Computed values

Compound & Method & Shortest interatomic distance across the interface [Å] \\
\hline
Fd-3m YPt2(100) on Cmc21 Bi2SiO5(100) & r2SCAN+rVV10 & 2.18 \\